Crystal, Symmetry, Method, Result
CuZn₂Ga, #225, r²SCAN, unit-cell volume (Z = 4) 225.1 Å³
ScNbP2Br2, Pm, PET-OMAD-S+D3(BJ) (machine-learned potential), unit-cell volume 129.2 Å³; number of formula units Z 1
Ir₂InGa, #123, r²SCAN, unit-cell volume 61.19 Å³; number of formula units Z 1
Sc₆Ir₅, #71, MACE-MPA-0 (machine-learned potential), unit-cell volume (Z = 2) 398.6 Å³